Calculations on Fe1 Li1 Ni1 O8 V2 [P1̄] with DFT-r2SCAN yield a total spin moment of 0.00 μB/formula unit.
Calculations on Co3O4 [Fd-3m] with revPBE yield a total magnetic moment of 0.00 μB/formula unit.
Calculations on Ag3 Ni1 O8 P2 [C2/m] with r²SCAN+U yield a total spin moment of 1.02 μB/formula unit.
With mBEEF, we obtain for Ni8Li3Cu [P-3m1] (remark: another spin order may be lower) a net magnetic moment of 4.94 μB/formula unit.
Calculations on Cs1 F10 In1 Mn2 [Pmma] with PBE+U (remark: another spin order may be lower) yield a magnetic moment per formula unit of 7.99 μB.
Calculations on Be1 Se1 Te1 Zn1 [R3m] with HSE06+D3 yield a magnetic moment of 0.00 μB/formula unit.
Calculations on Pb3 Sn1 Zr5 [P6₃/mcm] with DFT-r2SCAN yield a net magnetic moment of 0.00 μB per formula unit.
With rMS-RPBEl, we obtain for Pt8Ni [I4/mmm] a magnetic moment of 2.22 μB per formula unit.
With r²SCAN+rVV10, we obtain for Co2 Se5 Y2 [Imm2] a magnetic moment of 0.00 μB per formula unit.
With DFT-r2SCAN, we obtain for Rb4CrTe3 [Cmcm] a total magnetic moment of 0.00 μB per formula unit.
Calculations on Cu2 Na1 Ni2 Te3 [P6̄m2] with DFT-r2SCAN yield a total magnetic moment per formula unit of 0.00 μB.
With DFT-r2SCAN, we obtain for Cu3 Fe3 Ni2 [P2/m] (remark: the magnetic order is undecided) a total spin moment of 9.8 μB per formula unit.
With DFT (LDA), we obtain for S1 Se1 Te2 V2 [Cm] (remark: another spin order may be lower) a net magnetic moment of 1.14 μB/formula unit.
With DFT-r2SCAN, we obtain for Ba3 Mo2 N2 O5 [Imm2] a net magnetic moment of 0.00 μB per formula unit.
Calculations on Al1 Nb1 Ni2 [Fm3̄m] with BLYP yield a net moment of 0.00 μB/formula unit.
With r²SCAN+rVV10, we obtain for I8 K3 Tl4 [C2/m] a magnetic moment per formula unit of 0.00 μB.
With r²SCAN+rVV10, we obtain for TlAsTe2 [I41md] a total spin moment of 0.00 μB/formula unit.
Calculations on Nd2Zr2O7 [Fd-3m] with DFT-r2SCAN (remark: 4f moments left out) yield a net moment per formula unit of 0.00 μB.
With DFT-r2SCAN, we obtain for Al3 Rh4 Sc1 [I4/mmm] a net magnetic moment per f.u. of 0.00 μ_B.
With DFT-r2SCAN, we obtain for PuGe3 [Pm-3m] a total magnetization of 0.00 μB per formula unit.
Calculations on Ni4 O8 Pb1 [P1̄] with DFT-HSE06 (remark: the magnetic order is undecided) yield a total magnetic moment of 0.00 μB/formula unit.
With DFT-PBE, we obtain for Al1 C4 Cr6 Si1 [P6̄m2] (remark: another spin order may be lower) a total spin moment per formula unit of 4.95 μB.
Calculations on Ba1 O4 Sr3 [Pm3̄m] with DFT-r2SCAN yield a total spin moment per formula unit of 0.00 μB.
Calculations on HfGe2 [Cmcm] with r²SCAN+rVV10 yield a net magnetic moment of 0.00 μB per formula unit.